Simulation summary

NbV2Al (Fm-3m) was studied in r²SCAN shifted to the HSE06 gap, where its direct absorption at 589 nm equals 69 per μm and its efficiency of an ideal solar cell 0.5 μm thick by direct absorption equals 31.4 %. Mg3CdPo4 (P-43m) was studied in r²SCAN+rVV10 shifted to the HSE06 gap, where its direct absorption at 589 nm equals 5.2 per μm and its efficiency of an ideal solar cell 0.5 μm thick by direct absorption equals 30.9 %. Within r²SCAN shifted to the HSE06 gap, Mg2C (dimagnesium carbide) (Fm-3m) is found to have a direct absorption at 589 nm of 0.00 per μm and an efficiency of an ideal solar cell 0.5 μm thick by direct absorption of 8.1 %. Within r²SCAN+U shifted to the HSE06 gap, Tl2ZnVF6 (Fm-3m) is found to have a direct absorption at 589 nm of 0.00 per μm and an efficiency of an ideal solar cell 0.5 μm thick by direct absorption of 1.5 %. Within r²SCAN+rVV10 shifted to the HSE06 gap, Cs2CaPuBr6 (Fm-3m) is found to have a direct absorption at 589 nm of 5.3 per μm and an efficiency of an ideal solar cell 0.5 μm thick by direct absorption of 28.7 %. Within r²SCAN shifted to the HSE06 gap, SrRhF6 (Fm-3m) is found to have a direct absorption at 589 nm of 0.00 per μm and an efficiency of an ideal solar cell 0.5 μm thick by direct absorption of 0.9 %.